Computed values

- MoZrN (space group P4/nmm): r2SCAN average volume per atom 13 Å^3/atom
- Ir3B (space group P63/mmc), (20-21) surface: r2SCAN surface energy σ 2.2 J/m2